DFT results

1. SrAg8Ga4 [I4/mmm]: r2SCAN+rVV10 shear modulus 22 GPa, Young's modulus 62 GPa
2. Co4Pt3 [I4/mmm]: r2SCAN + SOC magnetic anisotropy constant -3.28 MJ/m³, magnetic anisotropy energy -0.46 meV per magnetic atom, spin magnetisation 1.14 T
3. Ta6NbW3 [P4/mmm]: DFT-r2SCAN calculated band gap 0.0 eV
4. BaPtZn [P6_3/mmc], (11-20) facet, 6.6 Å thick: DFT-PBEsol calculated band gap 0.0 eV
5. Li4BiRhO6 [C2]: DFT-r2SCAN electron mass (at 14° from the normal to the ab plane) 0.88 m_e, electron mass (along b) 1.2 m_e, electron mass (at 14° from a) 1.5 m_e
6. La2RhPd [C2/m]: DFT-r2SCAN electrons per atom (filled shells, La 5d) 2.1, band centre from the Fermi level (filled shells, La 5d) -2.26 eV, electrons per atom (filled shells, La 4f) 0.2, band centre from the Fermi level (filled shells, La 4f) -2.10 eV, electrons per atom (filled shells, Rh 4d) 8.4, band centre from the Fermi level (filled shells, Rh 4d) -2.40 eV
7. PtTeS [C2/m]: r2SCAN+rVV10 interband ε2 (3 eV) 16, interband ε2 (5 eV) 7.2
8. WMoSe4 [R3m], neutral V_Se (site 3 of 4), 24 atoms per supercell, pure elements as reference: rVV10 defect formation energy 2.8 eV
9. LaSiBO5 [P31]: DFT-r2SCAN (remark: signs depend on the cell's orientation) ions' part of the Pockels coefficient (r33) 0.37 pm/V, ions' part of the Pockels coefficient (r11) -0.16 pm/V, ions' part of the Pockels coefficient (r22) -0.25 pm/V, ions' part of the Pockels coefficient (r51) -0.15 pm/V, ions' part of the Pockels coefficient (r13) 0.25 pm/V, ions' part of the Pockels coefficient (r41) -0.08 pm/V
10. Ti3AuN [Cmcm]: DFT-r2SCAN plasma frequency 3.05 eV, rms Fermi velocity 2.68 ×10⁵ m/s, resistivity times mean free path 14.7 ×10⁻¹⁶ Ω m², lowest plasma frequency 2.08 eV, highest plasma frequency 3.55 eV, resistivity times mean free path along best axis 11.7 ×10⁻¹⁶ Ω m²
11. LiAgGa2Po4 [I-4]: HSE06+D3 volume 31 Å³ per atom
12. C3H3CsN2O3S [P21/c]: r2SCAN+rVV10 electrons per atom (filled shells, Cs 5p) 6.0, band centre from the valence band top (filled shells, Cs 5p) -5.76 eV, electrons per atom (filled shells, C 2p) 2.9, band centre from the valence band top (filled shells, C 2p) -4.36 eV, electrons per atom (filled shells, O 2p) 4.9, band centre from the valence band top (filled shells, O 2p) -2.59 eV
13. AcThPt2 [R-3m]: DFT-r2SCAN permittivity at 633 nm (ε1) -5.4, permittivity at 633 nm (ε2) 41
14. In3SbSe6 [P2_1/m]: r2SCAN+rVV10 electrons per atom (filled shells, In 5s) 1.0, band centre from the valence band top (filled shells, In 5s) -5.85 eV, electrons per atom (filled shells, In 5p) 1.6, electrons per atom (filled shells, Sb 5s) 1.9, band centre from the valence band top (filled shells, Sb 5s) -8.40 eV, electrons per atom (filled shells, Sb 5p) 2.4
15. CuPt-ordered Ga2AsP [R3m], neutral Ga vacancy, site 3a at 0 0 0, Ga-rich: DFT-r2SCAN unrelaxed formation energy 4.25 eV
16. Th3Pd4 [R-3]: DFT-r2SCAN states at Fermi level with spin-orbit coupling 0.67 per eV per atom